First-principles data

- InTi6C (R-3): DFT (r2SCAN) Ti–C nearest-neighbor distance 2.08 Å, Ti–In nearest-neighbor distance 2.93 Å
- Ac2LaP3 (Immm): r²SCAN+rVV10 me* along c 0.17 m_e, electron effective mass along a 0.18 m_e, electron m* (∥ b) 0.19 m_e
- BiMg2O6P (Pnma): r²SCAN shifted to the HSE06 gap with spin–orbit coupling absorption threshold for vertical transitions at α = 1 μm⁻¹ 4.64 eV, calculated excess of the optical onset over the energy gap 0.01 eV, absorption threshold for vertical transitions at α = 10 μm⁻¹ 5.61 eV, direct absorption coefficient at 589 nm 0.00 per μm, η_max of an ideal 0.5 μm thick solar cell (direct transitions only) 0.0 %
- SnAlLa (P3m1): DFT (r2SCAN) cell volume per atom 27 Å³/atom
- IrZrHf (Pnma): DFT (r2SCAN) real part of the dielectric constant at a wavelength of 633 nm 5.6, imaginary part of the relative permittivity at 633 nm 20
- Ag2HgGeSe2S2 (C2): r²SCAN+rVV10 Vzz(Se) -26.5 ×10²¹ V/m², Se quadrupolar asymmetry parameter ηQ 0.92, Vzz(S) 12.5 ×10²¹ V/m², S quadrupolar asymmetry parameter ηQ 0.55, S quadrupolar coupling constant CQ (absolute value) 20.9 MHz, highest S NQR frequency 11.0 MHz
- Yb(CH3ON)2(HCO2)3 (C2): DFT (r2SCAN) VBM offset between the two spin channels 0.08 eV, CBM offset between the two spin channels 4.13 eV
- Zr6Ti4Al3Sb3 (P-62m): DFT (r2SCAN) Al quadrupolar coupling constant CQ (absolute value) 8.06 MHz, highest Al NQR frequency 2.38 MHz, Vzz(Sb) 10.2 ×10²¹ V/m², Sb quadrupolar asymmetry parameter ηQ 0.06, Sb quadrupolar coupling constant CQ (absolute value) 133 MHz, highest Sb NQR frequency 40.0 MHz
- BaSi2 (P6/mmm), -3% biaxial strain in the (11-20) plane, other dimensions held: DFT-PBEsol lowest optical-branch frequency at the BZ center (negative for an imaginary mode) -69.08 cm⁻¹
- HgTmFrSe3 (Cmcm): r²SCAN+rVV10 (remark: 4f levels left out) distance to the convex hull 1 meV/atom, volumetric mass density 7.42 g/cm3, formation energy E_f calculated with spin–orbit coupling (SOC) -1.427 eV per atom
- Al9La5 (R-3m), (10-11) slab: DFT (r2SCAN) electron work function 2.9 eV
- AlIr7 (Fm-3m): DFT (r2SCAN) volumetric mass density 20.19 g/cm3, ΔE vs. competing phases 11 meV/atom, cohesion energy 6.93 eV per atom, density of states at the Fermi energy 0.64 per eV per atom
- TlAcSe2 (R-3m): BEEF-vdW calculated direct band gap 2.006 eV
- GaMg2AgS4 (I-42m): DFT (r2SCAN) maximum polar LO phonon wavenumber 410 cm⁻¹
- NiCo2 (I4_1/amd): DFT (r2SCAN) unscreened Drude plasma frequency ħω_p 6.54 eV, smallest eigenvalue of the unscreened plasma frequency tensor 6.30 eV, lowest plasmon energy 11.85 eV, plasmonic figure of merit −ε′/ε″ at 633 nm 0.48, fraction of incident sunlight absorbed by an opaque specimen 29 %, T_lum (film thickness 10 nm) 21 %
- AgCuK4As2 (C2/m), at T = 300 K: r²SCAN+rVV10 third-order anharmonic force in classically sampled thermal configurations as a percent of the harmonic force 26, percent 4-phonon contribution to τ⁻¹ of heat-carrying phonons 12, Wigner coherence term as a percentage of total κL 10
- C20H42S2 (P-1): r²SCAN+rVV10 ⟨V_Bader⟩(C) 8.1 Å^3, ⟨V_Bader⟩(H) 6.4 Å^3, ⟨V_Bader⟩(S) 26.6 Å^3
- C19H15BrN2O (P-1): r²SCAN+rVV10 shifted to the HSE06 gap calculated excess of the optical onset over the energy gap 0.08 eV, absorption threshold for vertical transitions at α = 10 μm⁻¹ 2.60 eV, direct absorption coefficient at 589 nm 0.00 per μm, η_max of an ideal 0.5 μm thick solar cell (direct transitions only) 8.8 %
- Ti5InS8 (C2/m): hybrid DFT (HSE06) calculated minimum direct band gap 0.65 eV
- Y3ONS2 (C2/m): DFT (r2SCAN) distance to the convex hull 7 meV/atom, cohesion energy 6.39 eV per atom, volumetric mass density 4.41 g/cm3
- NiOBr (P4/nmm): r²SCAN+U+rVV10 Ni–O nearest-neighbor distance 2.04 Å, Ni–Br nearest-neighbor distance 2.64 Å
- Mo3TaTi2 (P3m1): DFT (r2SCAN) density of states N(E) averaged over approximately EF ± 0.2 eV 0.917 states/eV per atom
- Ba5Y8Mn4O21 (I4/m): hybrid DFT (HSE06) calculated VBM–CBM gap 3.3 eV
- CuCaGe3 (I4mm): DFT (r2SCAN) Cu quadrupolar coupling constant CQ (absolute value) 9.53 MHz, highest Cu NQR frequency 4.77 MHz
- Pt(001) on top of rock salt-type NaF(001): r²SCAN+rVV10 with HSE06 band edges n-type Schottky barrier height 4.96 eV
- BeCd4Te5 (I-4), at T = 300 K: r²SCAN+rVV10 phonon thermal conductivity along the a axis 3.8 W m⁻¹ K⁻¹, κL along b 3.8 W m⁻¹ K⁻¹, lattice thermal conductivity κl in the c direction 3.2 W m⁻¹ K⁻¹
- PdCuAg2F6 (P2_1/c): r²SCAN+U Cu–F nearest-neighbor distance 1.93 Å, Pd–F nearest-neighbor distance 2.15 Å, Ag–F nearest-neighbor distance 2.37 Å
- Ga2Ni5Co (Pbam): DFT (r2SCAN) saturation magnetization 0.40 T, spin polarization of the density of states at the Fermi level -65 %
- Al2Zn2Ag5 (P-1): DFT (r2SCAN) Al quadrupolar coupling constant CQ (absolute value) 3.72 MHz, highest Al NQR frequency 1.08 MHz
- W2C(111)/Mo2C(111) interface: r²SCAN+rVV10 ideal work of separation (W_sep) 6.90 J m-2, smallest cross-interface atomic separation 2.08 Å, ΔΦ (W2C relative to Mo2C) 0.308 eV
- aragonite CaCO3 (Pnma), Ca vacancy: r²SCAN with HSE06 band edges (remark: further charges may be stable) number of singly occupied orbitals in the -1 charge state 1, number of singly occupied orbitals in the -2 charge state 0.00
- NaTl2InF6 (Fm-3m): DFT (r2SCAN) ⟨V_Bader⟩(Na) 7.6 Å^3, ⟨V_Bader⟩(Tl) 27.6 Å^3, ⟨V_Bader⟩(In) 10.7 Å^3, ⟨V_Bader⟩(F) 14.7 Å^3